Task: estimate the r²SCAN+U result for BaCoInO4 [Pc].
Answer: conventional cell volume (28 atoms) 397.3 Å³

Q: What does DFT-r2SCAN give for Pd4SnSb [P4mm]?
A: The cell volume is 106.8 Å³ and the number of atoms in the cell is 6.

Task: estimate the HSE12 result for SmNiRuGe2 [I-4m2] (remark: doubtful: the run may have ended in a false, metastable or unconverged electronic or spin state).
Answer: cell volume (10 atoms) 178.9 Å³

Q: What does DFT-PBEsol give for InSbSe2 [R-3m]?
A: The unit cell volume (hexagonal axes) is 313.1 Å³ and the number of atoms in the cell is 12.

Task: estimate the r²SCAN+SOC result for RhB (rhodium monoboride) [Immm].
Answer: unit cell volume 85.60 Å³ and number of atoms in the cell 8

Q: What does DFT-r2SCAN give for Y3Ni [Cmcm]?
A: The unit cell volume (Z = 4) is 430.6 Å³.

Q: What does DFT-PBE give for Na6LiAuS4 [C2/m]?
A: The cell volume (24 atoms) is 565.4 Å³ and the volume per atom is 23.56 Å³.

Q: What does PET-OMAD-S (machine-learned potential) give for face-centered cubic lead?
A: The volume of the conventional unit cell (4 atoms) is 120.2 Å³.

Q: What does DFT-r2SCAN give for Ce3YS4 [Pm-3m]?
A: The unit cell volume is 188.6 Å³ and the number of formula units Z is 1.

Task: estimate the r²SCAN+rVV10 result for BiRu2Mo4Se8 [P-1].
Answer: unit cell volume 310.8 Å³ and number of atoms in the cell 15

Q: What does SCAN give for TiMnRhPb [F-43m]?
A: The cell volume is 245.4 Å³ and the number of atoms in the cell is 16.

Q: What does DFT-r2SCAN give for TiMo [Pm-3m]?
A: The cell volume V is 31.48 Å³ and the number of atoms in the cell is 2.

Task: estimate the r²SCAN+U result for Ni3Mn3V4O16 [C2221].
Answer: unit cell volume 1174 Å³ and number of formula units Z 4

Task: estimate the r²SCAN+U result for TlU3O9 [Cmmm].
Answer: conventional cell volume 467.2 Å³ and number of formula units Z 2

Task: estimate the mBEEF result for Al3B4P5As2 [Imm2].
Answer: cell volume V (Z = 2) 436.7 Å³ and volume per atom 15.60 Å³

Q: What does r²SCAN+rVV10 give for HgInI [P3m1]?
A: The unit cell volume is 103.3 Å³ and the number of formula units Z is 1.

Q: What does r²SCAN+U give for MnTi2O4 [I41/a]?
A: The unit cell volume (28 atoms) is 325.9 Å³.

Task: estimate the r²SCAN+D3(BJ) result for TlIn3H4O4 [P1].
Answer: cell volume (12 atoms) 182.9 Å³

Task: estimate the PET-MAD-S 1.6 (machine-learned potential) result for HfGe2Si3N8 [Cm].
Answer: cell volume (28 atoms) 270.7 Å³

Q: What does DFT-r2SCAN give for Cd2GeSe4 [I-4]?
A: The cell volume is 380.7 Å³ and the number of formula units Z is 2.

Q: What does MACE-MPA-0 (machine-learned potential) give for Pb3ZrSn2O9 [Cmm2]?
A: The unit cell volume (Z = 2) is 438.4 Å³.

Task: estimate the MS-PBEl result for Zn2AsN3 [Cmc21].
Answer: volume of the conventional unit cell 283.7 Å³ and number of formula units Z 4

Task: estimate the DFT (LDA) result for BaSiClF5 [I4mm].
Answer: unit cell volume 327.6 Å³, number of atoms in the cell 16 and volume per atom 20.47 Å³

Task: estimate the DFT-r2SCAN result for SbTaO4 [Cmc21].
Answer: volume of the unit cell (24 atoms) 331.7 Å³

Q: What does DFT-HSE06 give for Ru2CoNiAl4 [P4mm]?
A: The volume of the unit cell (8 atoms) is 99.10 Å³ and the volume per atom is 12.39 Å³.

Task: estimate the DFT-r2SCAN result for MoPd4Ag [Pmmm].
Answer: conventional cell volume (6 atoms) 91.38 Å³

Q: What does DFT-PBEsol give for Mn5ZnGa4 [P4/mmm]?
A: The cell volume (10 atoms) is 127.4 Å³.

Q: What does MACE-MPA-0 (machine-learned potential) give for HfTiRuN3 [I4mm]?
A: The unit cell volume (Z = 2) is 125.8 Å³ and the volume per atom is 10.49 Å³.

Q: What does DFT-HSE06 give for LuTa3O9 [P21/m]?
A: The unit-cell volume (26 atoms) is 299.0 Å³.

Q: What does DFT-r2SCAN give for GaB2P2Sb [P3m1]?
A: The unit cell volume is 99.90 Å³ and the number of formula units Z is 1.

Q: What does DFT-HSE06 give for Li2Hg2S3 [I-4m2]?
A: The volume of the unit cell (14 atoms) is 299.5 Å³.

Task: estimate the r²SCAN+rVV10 result for Ba2NbTe4 [P21/m].
Answer: cell volume V 537.9 Å³ and number of atoms in the cell 14